Simulation summary

formula, space group, system, functional, remark, result, experimental value
Ca2N, R-3m, "wavelength: 1550, thickness: 10", GGA-PBEsol, -, redness a* 1; yellowness b* -5; chroma C* 5; share of sunlight that a flat surface absorbs 68 %; transmittance of daylight through a film 10 nm thick 58 %; width of the hyperbolic range of photon energy 0.85 eV, -
"InAs with 47% GaAs, doped with 10^18.1 cm⁻³ Mg, grown at 600 °C with anion share 0.55", -, -, r²SCAN, -, log10 of the holes per cm³ 18.07; acceptor level 0.0176 eV; supersaturation -0.285 eV, -
chalcopyrite CdGeP2, No. 122, -, r²SCAN+rVV10, -, net magnetic moment 0.00 μB/atom, -
CaMg2Sb2, No. 164, (0001) in-plane biaxial strain of -1.5%, PBEsol+D3(BJ), -, "hole mass (harmonic mean over directions) 0.232 m_e; energy relative to the unstrained cell 4.045 meV/atom; mean in-plane stress, positive in tension -1.658 GPa", -
Li2BiSeBr3, No. 160, -, r²SCAN, -, "hole mass in the heaviest direction 5.69 mₑ; density-of-states mass of the holes 6.12 mₑ; holes' distance to the next band at their edge 0.91 eV; holes' least distance to the next band, among the states near their edge 0.75 eV; mean hole mass within the layers 1.89 mₑ", -
Cd3Pb2Se4Te, Cm, -, GGA-PBE, -, computed band gap 1.07 eV, -
Ti2VFe4Al, No. 123, -, r²SCAN, -, formation energy -0.21 eV/atom, -
ZnSc2S4, Fd-3m, -, r²SCAN+rVV10, -, volume 20.4 Å³/atom, -
MgZnSe2, R-3m, -, GGA-PBEsol, -, volume 19.3 Å³/atom, -
TlFeSe2, No. 12, -, r²SCAN, -, net moment per magnetic atom with spins free to turn 0.00 μB, -
YGaGe, I41md, -, r²SCAN, -, density 6.22 g/cm³; energy above competing phases 31 meV/atom; cohesive energy 4.32 eV/atom; states at Fermi level 0.25 per eV per atom, -
LaOI, No. 129, -, vdW-DF3-opt2, -, density 6.03 g/cm³; energy above competing phases -171 meV/atom, -
NaCaCo2O4, No. 10, -, r²SCAN, -, density 4.91 g/cm³; cohesive energy 4.78 eV/atom, -
NaAu2, No. 191, -, GGA-PBEsol, -, density 12.40 g/cm³; mean distance to the nearest neighbour 2.767 Å; lattice constant a 4.827 Å; lattice constant c 2.767 Å; mean distance from the Na site to its 12 nearest neighbours 3.054 Å, -
stibiotantalite (TaSbO4), -, -, r²SCAN, -, density 7.49 g/cm³; energy above competing phases -35 meV/atom; cohesive energy 6.07 eV/atom, density 7.46 g/cm³ (stibiotantalite)
zinc-blende CdS, -, (110) in-plane biaxial strain of +2.25%, DFT-LDA, -, "energy relative to the unstrained cell 6.959 meV/atom; mean in-plane stress, positive in tension 2.197 GPa", -
Pt2Mo-type VNi2, Immm, "(010) surface, 8.9 Å film", GGA-PBEsol, doubtful: it includes the strain energy of another functional's geometry, surface energy 3.22 J/m2, -
In2GaN3, No. 71, -, GGA-PBEsol, -, density 8.155 g/cm³; mean distance to the nearest neighbour 2.204 Å; lattice constant a 3.179 Å; lattice constant b 4.554 Å; lattice constant c 9.603 Å; mean distance from the In site to its 6 nearest neighbours 2.297 Å, -
RuW2NbO8, No. 65, +3% strain applied along the [001] axis, GGA-PBEsol, -, "energy relative to the unstrained cell 7.695 meV/atom; uniaxial stress, positive in tension 7.326 GPa", -
A15 Zr3Pb, -, -, r²SCAN, -, net magnetic moment 0.26 μB/atom, -
K2FeSe2, Ibam, -, HSE, -, computed least direct gap 2.98 eV; density 3.23 g/cm³, -
SrWO3, Pm-3m, -, GGA-PBEsol, -, formation energy -2.46 eV/atom, -
full-Heusler ZrNi2In, -, -, GGA-PBEsol, without LO-TO splitting, highest zone-center phonon frequency 202 cm-1, -
GaAlAs2, P3m1, "+3.6% uniaxial strain along [0001], other dimensions held", GGA-PBEsol, -, "energy relative to the unstrained cell 13.08 meV/atom; uniaxial stress, positive in tension 4.942 GPa", -